Simulation summary

When the (100) face of tetragonal HfCoSi [#129] (11.1 Å film) is calculated with DFT (PBEsol), the surface energy per unit area is 2.68 J/m2. We ran DFT (r2SCAN) on the (131) face of orthorhombic TaV4B6 [#65] (outermost layer B, subsurface VB2) and found that its surface energy per unit area is 3.06 J/m2. We ran DFT (r2SCAN) on the (001) surface of SrMgGe [Pnma] (ending in Sr over Ge) and found that its surface energy per unit area is 0.77 J/m2. We ran DFT (r2SCAN) on the (10-13) face of trigonal HfZrN [#156] and found that its surface energy per unit area is 2.13 J/m2. When the (0001) face of trigonal TaGeSi [#153] is calculated with DFT (r2SCAN), the surface energy per unit area is 2.15 J/m2. We ran PET-OMAD-S (machine-learned potential) on the (110) face of tetragonal Y3AgZn2 [#123] (10.0 Å film) and found that its surface energy per unit area is 0.99 J/m2. When the (101) face of tetragonal Zr4AuGe [#124] (4.2 Å film) is calculated with PET-OMat-S (machine-learned potential), the surface energy per unit area is 1.49 J/m2. When the (001) face of tetragonal LaAgTa2O7 [#119] is calculated with DFT (r2SCAN), the surface energy per unit area is 0.49 J/m2. When the (211) face of tetragonal GdTi4Fe5 [#83] is calculated with DFT (r2SCAN), the surface energy per unit area is 1.70 J/m2. We ran DFT (r2SCAN) on the (21-3) surface of Gd2Fe12P7 [Pm] and found that its surface energy per unit area is 1.40 J/m2. We ran DFT (r2SCAN) on the (100) face of orthorhombic Sc6Co2In [#71] and found that its surface energy per unit area is 1.41 J/m2. When the (110) face of cubic Nb3Ni6Al2 [#229] (no spin) is calculated with DFT (r2SCAN), the surface energy per unit area is 2.44 J/m2. We ran r²SCAN+rVV10 on the (013) face of orthorhombic yttrium(III) selenide [#70] and found that its surface energy per unit area is 0.61 J/m2. We ran DFT (r2SCAN) on the (101) face of tetragonal AgAlSnSe4 [#82] and found that its surface energy per unit area is 0.43 J/m2. When the (01-18) surface of YIr3 [R-3m] is calculated with DFT (r2SCAN), the surface energy per unit area is 2.11 J/m2. When the (11-20) surface of beta-Si3N4 [P63/m] is calculated with DFT (r2SCAN), the surface energy per unit area is 2.16 J/m2. Experiment gives Si3N4 (phase not stated) a mean surface energy of 1.8 J/m² (clean powder surface).